Simulation summary

MnNi2Zn [Fm-3m] by r²SCAN+SOC -> μ_orb of Mn (spins ∥ a) 0.010 μB, μ_orb of Ni (spins ∥ a) 0.036 μB
Hf4Co2IrCu [R-3m] by r²SCAN+SOC -> local orbital moment on Co for spin quantisation along the c axis 0.071 μB, local orbital moment on Cu for spin quantisation along the c axis 0.010 μB, μ_orb of Co (spins ∥ a) 0.070 μB, μ_orb of Cu (spins ∥ a) 0.008 μB
Ag2F8Mn [C2/m] by r²SCAN+SOC -> local orbital moment on Ag with [1 0 0.05] as the spin quantisation axis 0.006 μB, local orbital moment on Mn with [1 0 0.05] as the spin quantisation axis -0.018 μB, μ_orb of Ag (spins ∥ b) 0.134 μB, μ_orb of Mn (spins ∥ b) -0.016 μB
CrMn2Pt [I4/mmm] by r²SCAN+SOC -> local orbital moment on Cr for spin quantisation along the c axis 0.007 μB, μ_orb of Cr (spins ∥ a) -0.005 μB
CaLaCo [Cmcm] by r²SCAN+SOC -> local orbital moment on Co with [1 0.04 0] as the spin quantisation axis 0.062 μB, local orbital moment on Co for spin quantisation along the c axis 0.062 μB
Co2Zn3Zr2 [C2/m] by r²SCAN+SOC -> μ_orb of Co (spins ∥ b) 0.047 μB
AlHfIrV [F-43m] by r²SCAN+SOC -> μ_orb of Hf (spins ∥ a) 0.012 μB, μ_orb of V (spins ∥ a) -0.008 μB, μ_orb of Ir (spins ∥ a) -0.007 μB
Fe2MnNNi [P4/mmm] by r²SCAN+SOC -> local orbital moment on Ni for spin quantisation along the c axis 0.067 μB, local orbital moment on N for spin quantisation along the c axis 0.002 μB
CoGa4Ru3 [P4/mmm] by r²SCAN+SOC -> local orbital moment on Co for spin quantisation along the c axis 0.047 μB
Co2FeZn [P4/mmm] by r²SCAN+SOC -> local orbital moment on Co for spin quantisation along the c axis 0.055 μB, μ_orb of Co (spins ∥ a) 0.066 μB
CoGa5Ir6 [Immm] by r²SCAN+SOC -> μ_orb of Co (spins ∥ a) 0.089 μB, local orbital moment on Co for spin quantisation along the c axis 0.091 μB
Fe3Nb2Rh [P63/mmc] by r²SCAN+SOC -> μ_orb of Nb (spins ∥ a) -0.004 μB, μ_orb of Fe (spins ∥ a) 0.054 μB